DFT results

Within r2SCAN, tetragonal Hf5BN4 in #87 is found to have a bulk modulus of 255 GPa.
Within r2SCAN, tetragonal ZrPd12In3 in #123 is found to have a volume of 16.0 Å³ per atom.
monoclinic TaNb3Mo in #8 was studied in r2SCAN, where its interband ε2 (0.5 eV) equals 126, its interband ε2 (0.75 eV) equals 49, its interband ε2 (1 eV) equals 23, its interband ε2 (1.25 eV) equals 19, its interband ε2 (1.5 eV) equals 20 and its interband ε2 (2 eV) equals 22.
Within r2SCAN, orthorhombic CrCoSi in #62 is found to have a shear modulus of 125 GPa, a Young's modulus of 301 GPa, a Poisson ratio of 0.20, a density of 6.43 g/cm³, a hydrostatic bulk modulus of 167 GPa and a universal anisotropy index of 0.22.
Within r2SCAN, the (111) facet of cubic ScRu3C in #221 (outermost layer half a layer of C, subsurface ScRu3) is found to have a work function of 4.84 eV.
tetragonal VMo5Ni2 in #115 was studied in r2SCAN, where its computed band gap equals 0.00 eV.
orthorhombic RuW3O8 in #71 was studied in PBEsol, where its energy of formation equals -1.81 eV per atom.
tetragonal K2Cu2TiS4 in #132 was studied in r2SCAN, where its distance to the next valence band equals 0.00 eV.
Zn4SeS3 in I-42m (temperature: 900, bands: hse06, carriers: electrons, doping: 19) was studied in perturbation theory (r2SCAN), where its electronic permittivity, as AMSET was given it equals 5.7.
Within r2SCAN, tetragonal CaCo2BP in #107 is found to have a colour CIELAB (L*) of 77, a colour CIELAB (a*) of -6, a colour CIELAB (b*) of 15 and a colour CIELAB (C*) of 17.
SrMgZnAl2 in I-4m2 was studied in HSE06, where its density of states within about 0.2 eV of the Fermi level equals 0.385 states/eV per atom.
Within r2SCAN+rVV10, tetragonal Si3As4 in #121 is found to have an energy of formation of -0.06 eV per atom.